Calculated properties

r²SCAN+rVV10 gives the magnesium mercury selenide MgHgSe2 (space group I-42d) a shear modulus of 15 GPa and a Young's modulus of 40 GPa.
DFT (r2SCAN) gives the scandium zirconium rhodium silicide Sc2ZrRh3Si3 (space group Amm2) an absorption of a small sphere in water (400 to 700 nm) of 13 μm²/μm³ and an absorption of a small sphere in water (700 to 1350 nm) of 5.5 μm²/μm³.